formula & symmetry & system & theory & average lattice thermal conductivity at 300 K (r2SCAN+rVV10) [W/(m K)] & minimum principal component of κ$_{ph}$(300 K) from the BTE at the r²SCAN level [W/(m K)] & r2SCAN Boltzmann-transport lattice thermal conductivity anisotropy (highest/lowest direction) at 300 K & mean phonon Γ/ω at 300 K (r2SCAN BTE) [%] & Wigner coherence term as a fraction of the total lattice thermal conductivity at 300 K (r2SCAN, Boltzmann transport) [%] \\
\hline
Be2 Te3 Zn1 & P3m1 & temperature: 300 & Boltzmann equation in r²SCAN+rVV10 & 23.3 & 17.36 & 1.51 & 0.53 & 0.33 \\
Cu1 Rb1 Se4 & P2$_{1}$2$_{1}$2$_{1}$ & temperature: 300 & Boltzmann equation in r²SCAN+rVV10 & 0.72 & 0.44 & 2.92 & 3.61 & 14.78 \\
GaGe2As & R3m & temperature: 300 & Boltzmann equation in r²SCAN+rVV10 & 39.6 & 36.43 & 1.13 & 0.50 & 0.79 \\